Simulation summary

Boltzmann equation in the hybrid HSE06 gives CuF6Pt [No. 2] (temperature: 300) (remark: without scattering by spins) an orientation-averaged phonon thermal conductivity at 300 K calculated with the HSE06 hybrid functional of 2.6 W/m·K, a κ_L along the lowest-κ direction at 300 K (HSE06, BTE) of 1.71 W/m·K and a ratio of maximum to minimum directional lattice thermal conductivity at 300 K from the Boltzmann transport equation with HSE06 of 1.99. Boltzmann equation in the hybrid HSE06 predicts that MgN2Zr [No. 166] (temperature: 300) has an orientation-averaged phonon thermal conductivity at 300 K calculated with the HSE06 hybrid functional of 16.6 W/m·K, a κ_L along the lowest-κ direction at 300 K (HSE06, BTE) of 10.97 W/m·K, a ratio of maximum to minimum directional lattice thermal conductivity at 300 K from the Boltzmann transport equation with HSE06 of 1.77, a mean relative phonon linewidth at 300 K (BTE, HSE06) of 1.88 % and a HSE06 BTE fraction of phonon thermal conductivity arising from intermode tunneling at 300 K of 1.68 %.